{"formula": "Sc7BCl12", "sg": "R3, #146", "case": "neutral Cl vacancy, Wyckoff position 9b (0.05, 0.18, 0.85), in the Cl-rich limit", "xc": "r2SCAN meta-GGA", "formation energy E_f [eV]": 4.4}
{"formula": "LiPbGdSe3", "sg": "C2/m, #12", "xc": "r2SCAN+rVV10", "number of electrons in occupied 6s states per Pb atom": 1.9, "band center ε_6s − E_VBM of occupied Pb states [eV]": -7.07, "number of electrons in occupied 6p states per Pb atom": 1.5, "number of electrons in occupied 5d states per Gd atom": 1.9, "number of electrons in occupied 4f states per Gd atom": 7.1, "band center ε_4f − E_VBM of occupied Gd states [eV]": -4.61}
{"formula": "Gd6TeO12", "sg": "R-3, #148", "xc": "r2SCAN meta-GGA", "average electron effective mass [mₑ]": 0.90}
{"formula": "Mo3Mn on amorphous Al2O3", "xc": "r2SCAN meta-GGA", "remark": "a learned potential made the glass; this method failed a lab check: effective work function on HfO₂", "eWF [eV]": 3.87}
{"formula": "3C-SiC", "sg": "F-43m", "case": "+1.5% biaxial strain in the (110) plane", "xc": "r2SCAN meta-GGA", "E_strain [meV atom⁻¹]": 8.311, "average in-plane normal stress (+ tensile, − compressive) [GPa]": 8.382}
{"formula": "HfNbCu2Sn4", "sg": "P4mm, #99", "xc": "r2SCAN meta-GGA", "real permittivity ε′ at 633 nm": 5.8, "absorptive part ε2 of the complex permittivity for 633 nm light": 28}
{"formula": "CeRuSi3", "sg": "I4mm, #107", "xc": "r2SCAN meta-GGA", "enthalpy of formation [eV atom⁻¹]": -0.7}
{"formula": "Ia-3 Pr2O3(100) on Fm-3m NaF(100)", "xc": "r2SCAN+rVV10 with HSE06 band edges", "remark": "4f levels left out", "band offset VBM(Pr2O3) − VBM(NaF) [eV]": 3.05, "band offset CBM(Pr2O3) − CBM(NaF) [eV]": -0.741}